r²SCAN+rVV10 predicts that Pt2Se2ClF3 (P1, triclinic) has an energy of formation of -0.98 eV/atom.
r²SCAN+rVV10 predicts that Bi4Rh2Mg (R-3m, rhombohedral) has an energy of formation of -0.21 eV/atom.
PBEsol gives CoPd2NbSi4 (Pm, monoclinic) an energy of formation of -0.52 eV/atom.
PET-MAD-S 1.6 (machine-learned potential) gives CsSr2F5 (I4/mmm) an energy of formation of -3.77 eV/atom.
PBEsol predicts that ordered In0.75Al0.25Sb (Pmm2, orthorhombic) has an energy of formation of -0.08 eV/atom.
HSE06 predicts that InMgCa2O (P4/mmm, tetragonal) (remark: doubtful: it includes the strain energy of another functional's geometry) has an energy of formation of -1.30 eV/atom.
r2SCAN predicts that AgNi3La6 (P2_1/m, monoclinic) has an energy of formation of -0.18 eV/atom.
TPSS gives GaLaSrO4 (I4mm, tetragonal) an energy of formation of -2.81 eV/atom.
r2SCAN gives ordered Rb0.5K0.5CuTe (P2/m, monoclinic) an energy of formation of -0.70 eV/atom.
BEEF-vdW predicts that CdCu2SiS2Se2 (Fmm2, orthorhombic) (remark: doubtful: it includes the strain energy of another functional's geometry) has an energy of formation of -0.45 eV/atom.
MACE-MPA-0 (machine-learned potential) gives Ca3TaTi2O9 (P-3m1) an energy of formation of -3.17 eV/atom.
r2SCAN predicts that Zn3Hg3SSe5 (P3m1, trigonal) has an energy of formation of -0.50 eV/atom.
r2SCAN predicts that CoFeB2 (Pmc2_1, orthorhombic) has an energy of formation of -0.24 eV/atom.
rVV10 gives Hf3SeS4Te (P1) an energy of formation of -1.46 eV/atom.
r²SCAN+rVV10 predicts that Ta3CdCaTl3O14 (R-3m, rhombohedral) has an energy of formation of -2.26 eV/atom.
PBEsol gives Ag2SrS2 (I4/mmm, tetragonal) an energy of formation of -0.83 eV/atom.